[r2SCAN meta-GGA] Mg4TiN4 [Cmcm], temperature: 900, carriers: holes, doping: 19: hole drift mobility along the second-best axis at T = 900 K from AMSET = 1 cm² V⁻¹ s⁻¹, POP share of the total hole scattering rate at 900 K (pure crystal) = 82 %, intrinsic hole–polar-phonon scattering rate at 900 K = 444.9 per ps, μp from AMSET at 900 K and 10¹⁹ holes/cm³ = 1 cm² V⁻¹ s⁻¹, AMSET electrical conductivity at 900 K for a hole concentration of 10¹⁹ cm⁻³ = 1 S/cm, maximum p-type power factor along the best axis at 900 K from AMSET = 10.7 μW/(cm K²)